formula; space group; functional; result
SiGe3; Imm2; PBEsol; "volume of the conventional unit cell 351.8 Å³; number of atoms in the cell 16; volume per atom 21.99 Å³"
W5TaAl2; P-4m2; PET-OMAD-S (machine-learned potential); "volume of the conventional unit cell 123.9 Å³; number of atoms in the cell 8"